Simulation summary

Zr9Li2C6O6 [C2/m] was studied in DFT (r2SCAN), where its volume of the unit cell equals 578.2 Å³ and its number of atoms in the cell equals 46.

Within MACE-MPA-0 (machine-learned potential), Fe4PdCo2 [I4mm] is found to have a volume of the unit cell (Z = 2) of 172.9 Å³.

SrNbNO2 [P4/mmm] was studied in DFT-PBEsol, where its volume of the unit cell (5 atoms) equals 65.18 Å³.

Within MACE-MPA-0+D3(BJ) (machine-learned potential), ordered Ga0.5Al0.5N [Pm] is found to have a volume of the unit cell of 175.1 Å³, a number of atoms in the cell of 16 and a volume per atom of 10.94 Å³.

LaHfN2 [R-3m] was studied in hybrid DFT (HSE06), where its volume of the unit cell (hexagonal axes) equals 170.7 Å³ and its number of formula units Z equals 3.

Mg4La2IrRh [Amm2] was studied in DFT (r2SCAN), where its volume of the unit cell (16 atoms) equals 366.9 Å³ and its volume per atom equals 22.93 Å³.

Within DFT-PBEsol, Ru2LaSi2B [P4/mmm] is found to have a volume of the unit cell (6 atoms) of 91.77 Å³.

Within DFT-PBEsol, pyrite-type RuS2 is found to have a volume of the unit cell of 173.6 Å³, a number of atoms in the cell of 12 and a volume per atom of 14.46 Å³.

TaP [I41md] was studied in PET-MAD-S 1.6 (machine-learned potential), where its volume of the unit cell (8 atoms) equals 125.4 Å³.

Li2CsI3 [Immm] was studied in MACE-MPA-0 (machine-learned potential), where its volume of the unit cell (Z = 2) equals 460.2 Å³.

NbLaSe4 [I41/a] was studied in DFT (r2SCAN), where its volume of the unit cell equals 690.2 Å³ and its number of formula units Z equals 4.

Within rVV10, V3WS6Te2 [P3m1] is found to have a volume of the unit cell of 240.5 Å³ and a number of atoms in the cell of 12.

PbAgLa [P63mc] was studied in hybrid DFT (HSE06), where its volume of the unit cell (Z = 2) equals 165.5 Å³.

ordered Ti4Al2.5Ga0.5 [Immm] was studied in SevenNet-0 (machine-learned potential), where its volume of the unit cell (28 atoms) equals 465.3 Å³ and its volume per atom equals 16.62 Å³.

Within BLYP, AlSc3N4 [P4/mmm] is found to have a volume of the unit cell of 89.46 Å³ and a number of formula units Z of 1.

Within DFT (r2SCAN), PtNi [C2/m] is found to have a volume of the unit cell (4 atoms) of 53.55 Å³ and a volume per atom of 13.39 Å³.

Within PBEsol+D4, Rb6OTe2 [P-3m1] is found to have a volume of the unit cell of 316.7 Å³, a number of formula units Z of 1 and a volume per atom of 35.19 Å³.

Within DFT (r2SCAN), AgK3Ge4 [Pmmn] is found to have a volume of the unit cell (Z = 2) of 490.1 Å³.

Al2InNSb2 [Cm] was studied in hybrid DFT (HSE06), where its volume of the unit cell (Z = 2) equals 273.4 Å³.

Within PET-OMat-S (machine-learned potential), Na2K4PAs [P-6m2] is found to have a volume of the unit cell of 259.3 Å³ and a number of formula units Z of 1.

NbTaK2O6 [Pmm2] was studied in DFT-PBE, where its volume of the unit cell (10 atoms) equals 132.6 Å³ and its volume per atom equals 13.26 Å³.

Within PBE+D3(BJ), ZrSSe [P-3m1] is found to have a volume of the unit cell of 138.5 Å³, a number of atoms in the cell of 6 and a volume per atom of 23.08 Å³.

Within DFT (r2SCAN), FeMnGe [P-3m1] is found to have a volume of the unit cell of 78.78 Å³ and a number of formula units Z of 2.

Within HSE06+D3, Al2AsP [I-42d] is found to have a volume of the unit cell of 335.2 Å³, a number of formula units Z of 4 and a volume per atom of 20.95 Å³.